Calculated properties

- MgAs4 in P41212, O-on-As substitution (OAs), at (0.02, 0.9, 0.13) on the 8b Wyckoff position: r2SCAN with HSE06 band edges zero phonon line (electron capture at charge 0) 0.76 eV, relaxation energy (electron capture at charge 0) 0.19 eV, mean phonon energy (electron capture at charge 0) 22 meV, lower bound on the Huang Rhys factor (electron capture at charge 0) 8.5, classical barrier to nonradiative capture (electron capture at charge 0) 0.44 eV, emission peak if radiative (electron capture at charge 0) 0.57 eV
- AlFe3Ge2 in P6/mmm: r²SCAN (remark: doubtful) energy of formation -0.06 eV/atom
- CuMgZnInSe4 in I-4: r²SCAN electronic permittivity by r2SCAN 7.10
- PdGa5 on AlGaN2(000-1): r²SCAN interface energy 1.35 J/m²